DFT results

r2SCAN+rVV10 run on Ba₃Ca₃As₄P₂ in P6̄2m finished: first moment of the normalized barium partial phonon density of states = 97 cm-1, first moment of the normalized calcium partial phonon density of states = 154 cm-1, first moment of the normalized arsenic partial phonon density of states = 131 cm-1, first moment of the normalized phosphorus partial phonon density of states = 205 cm-1
r2SCAN+rVV10 run on Ba₃NbAs₃O in Pnma finished: first moment of the normalized barium partial phonon density of states = 87 cm-1, first moment of the normalized niobium partial phonon density of states = 225 cm-1, first moment of the normalized arsenic partial phonon density of states = 137 cm-1, first moment of the normalized oxygen partial phonon density of states = 395 cm-1
r2SCAN+rVV10 run on C₅H₃N₃ in P2₁2₁2₁ finished: first moment of the normalized carbon partial phonon density of states = 850 cm-1, first moment of the normalized hydrogen partial phonon density of states = 1669 cm-1, first moment of the normalized nitrogen partial phonon density of states = 628 cm-1
r2SCAN run on CaMgSi in Pnma finished: first moment of the normalized calcium partial phonon density of states = 161 cm-1, first moment of the normalized magnesium partial phonon density of states = 225 cm-1, first moment of the normalized silicon partial phonon density of states = 227 cm-1
r2SCAN+rVV10 run on BaAu₂SnS₄ in I222 finished: first moment of the normalized barium partial phonon density of states = 66 cm-1, first moment of the normalized gold partial phonon density of states = 74 cm-1, first moment of the normalized tin partial phonon density of states = 141 cm-1, first moment of the normalized sulfur partial phonon density of states = 245 cm-1
r2SCAN+U run on BaGd₂NiO₅ in Immm finished: first moment of the normalized barium partial phonon density of states = 90 cm-1, first moment of the normalized gadolinium partial phonon density of states = 145 cm-1, first moment of the normalized nickel partial phonon density of states = 226 cm-1, first moment of the normalized oxygen partial phonon density of states = 362 cm-1
r2SCAN run on PdTiTeO6 in P-31c finished: first moment of the normalized palladium partial phonon density of states = 145 cm-1, first moment of the normalized titanium partial phonon density of states = 299 cm-1, first moment of the normalized tellurium partial phonon density of states = 242 cm-1, first moment of the normalized oxygen partial phonon density of states = 462 cm-1
r2SCAN+U run on NiFeTa₄O₁₂ in Cmmm finished: first moment of the normalized nickel partial phonon density of states = 203 cm-1, first moment of the normalized iron partial phonon density of states = 198 cm-1, first moment of the normalized tantalum partial phonon density of states = 167 cm-1, first moment of the normalized oxygen partial phonon density of states = 455 cm-1